Hf2AsSe2 (R-3m) was studied in r2SCAN+rVV10, where its interband ε2 (0.5 eV) equals 0.00, its interband ε2 (0.75 eV) equals 0.27, its interband ε2 (1 eV) equals 6.1, its interband ε2 (1.25 eV) equals 9.6, its interband ε2 (1.5 eV) equals 17 and its interband ε2 (2 eV) equals 5.7. Ti3S (Cmcm, No. 63) was studied in r2SCAN meta-GGA, where its bulk modulus equals 149 GPa. FeSc2TiO6 (P1, No. 1) was studied in r2SCAN+U, where its shear modulus equals 71.5 GPa, its Young's modulus equals 190 GPa, its Poisson ratio equals 0.33, its density equals 4.32 g/cm³, its hydrostatic bulk modulus equals 179 GPa and its universal anisotropy index equals 0.22. thortveitite-type In2Ge2O7 (C2/m) (-3.6% biaxial strain in the (100) plane) was studied in HSE06 hybrid DFT, where its calculated smallest direct gap equals 4.012 eV, its energy relative to the unstrained cell equals 22.32 meV/atom and its mean in-plane stress, positive in tension equals -7.463 GPa. Measurements on unstrained In2Ge2O7 (C2/m) find a band gap of 4.43 eV. Within r2SCAN+rVV10, Ge4Se3S (R3m) (temperature: 300) is found to have a lattice thermal conductivity along c at 300 K by the Boltzmann equation in r2SCAN of 0.58 W/(m K). Within r2SCAN+rVV10, Ca5Sb3 (P63/mcm, No. 193) is found to have a mean on site force constant (Ca) of 62 N/m and a mean on site force constant (Sb) of 82 N/m. Electrons as charge carriers in Ca2MgMoN4 (Pmn21, No. 31) was studied in r2SCAN with spin–orbit coupling, where its highest power factor over relaxation time (300 K) equals 9.7 ×10¹⁰ W/(m K² s), its highest power factor over relaxation time (600 K) equals 21 ×10¹⁰ W/(m K² s) and its highest power factor over relaxation time (900 K) equals 29 ×10¹⁰ W/(m K² s). Within r2SCAN+rVV10 with HSE06 band edges, δ-NbN(100) on a RbLaS2(10-14) substrate (remark: this method failed a lab check: a barrier's change between two metals on one substrate) is found to have an electron barrier of 0.76 eV and a hole barrier of 2.67 eV. CrMnAl (I4mm, No. 107) was studied in MGGAC, where its density of states within about 0.4 eV of the Fermi level equals 0.605 states/eV per atom. Y3Mn4Ge4 (Immm, No. 71) was studied in r2SCAN meta-GGA, where its nearest neighbours (Mn–Ge) equals 2.57 Å and its nearest neighbours (Y–Ge) equals 3.03 Å. Within r2SCAN meta-GGA, MgAgIn (P-62m, No. 189) is found to have a calculated band gap of 0.0 eV. Y4Ni2SnGe4 (C2/m) was studied in r2SCAN meta-GGA, where its states at the Fermi level per eV per atom of its element (Y 4d) equals 0.45, its states at the Fermi level per eV per atom of its element (Ni 3d) equals 0.51, its states at the Fermi level per eV per atom of its element (Sn 5s) equals 0.20, its states at the Fermi level per eV per atom of its element (Sn 5p) equals 0.17, its states at the Fermi level per eV per atom of its element (Ge 4s) equals 0.025 and its states at the Fermi level per eV per atom of its element (Ge 4p) equals 0.26.